As8 Co1 Fe3 (P2/m) by r2SCAN -> hull distance 6 meV atom⁻¹, cohesive energy per atom 3.65 eV/atom, Fermi-level density of states 0.12 per eV per atom, γ_bare 3.5 mJ/(mol K²), volumetric mass density 7.48 g/cc
Ge2 Ir1 Tb1 (Immm) by r2SCAN (remark: 4f levels left out) -> hull distance 0.0 meV atom⁻¹, Fermi-level density of states 0.29 per eV per atom, γ_bare 2.68 mJ/(mol K²), volumetric mass density 10.87 g/cc, ΔE_f with SOC -0.884 eV/atom
Ba3 Pd1 (Cmcm) by r2SCAN+rVV10 -> hull distance 29 meV atom⁻¹, cohesive energy per atom 3.07 eV/atom, Fermi-level density of states 0.62 per eV per atom, γ_bare 5.88 mJ/(mol K²), volumetric mass density 4.80 g/cc
O4 P1 Sc1 (P63mc) by r2SCAN -> constant-volume heat capacity (Cv, 50 K) 26.4 J/(mol K), constant-volume heat capacity (Cv, 100 K) 46.8 J/(mol K), constant-volume heat capacity (Cv, 200 K) 78.6 J/(mol K), constant-volume heat capacity (Cv, 298 K) 99.0 J/(mol K), constant-volume heat capacity (Cv, 600 K) 129.0 J/(mol K), constant-volume heat capacity (Cv, 1000 K) 141.0 J/(mol K); vs measured: O4 P1 Sc1 (I41/amd): heat capacity 93.05 J/(mol K) (298 K)